Simulation summary

NbPt2Ni in I4/mmm, #139 by PBEsol -> computed bandgap energy 0.00 eV
Ba5Si2N6 in C2/m, #12 by r2SCAN shifted to the HSE06 gap -> long-wavelength refractive index 2.35, optical permittivity ε_opt 5.53, optical constant n at 589 nm 2.55, birefringence in the long-wavelength limit 0.061, optical anisotropy Δn (589 nm) 0.191, direct absorption edge (α = 1 μm⁻¹) 2.31 eV
TaW in Fd-3m, #227, (110) surface, top layer TaW, then TaW by r²SCAN -> E_vac − EF 4.81 eV
YbMgGe in Pnma, (100) surface, 10.8 Å film by SevenNet-l3i5 (machine-learned potential) -> E_surf 0.67 J/m2